Simulation summary

LiNiPaS3 in P2_1/m, no. 11 by DFT (r2SCAN) => calculated least direct gap with spin-orbit coupling 0.25 eV